Computed values

According to r2SCAN shifted to the HSE06 gap, trigonal K1.5Na0.5SeO4 has a n(E ⊥ c) at 589 nm of 1.61 and a n (E ∥ c, λ = 589 nm) of 1.63. According to hybrid DFT (HSE06), Ag3NiIn2 (space group Pm) (remark: doubtful: it relaxed to a cell whose proportions differ from the given one's by over 8%) has an atomic volume of 17.7 Å3/atom.